Calculated properties

crystal  symmetry  theory  result
interface of CdSe with ZnTe0.875Se0.125 (substrate: Zn0.125Cd0.875Se(001))  -  HSE06 with spin–orbit coupling  conduction band offset of ZnTe0.875Se0.125 with respect to CdSe 1.22 eV; valence band offset of CdSe with respect to ZnTe0.875Se0.125 -0.730 eV; calculated band gap E_g of CdSe 1.37 eV; calculated band gap E_g of ZnTe0.875Se0.125 1.87 eV
C32H20Co2N2O8  C2/m, #12  r2SCAN+rVV10  energy above the ground-state hull 205 meV/atom; cohesive energy (E_coh) 5.48 eV per atom; ρ 1.77 g/cm3
cubic MgS (100)/tetragonal CuGaS2 (110)  -  r2SCAN+rVV10 with HSE06 band edges  valence band offset of MgS with respect to CuGaS2 -1.32 eV; conduction band offset of MgS with respect to CuGaS2 0.335 eV
Ga1 In2 Se4  I-42m, #121  r2SCAN+rVV10  volume per atom 28 Å3/atom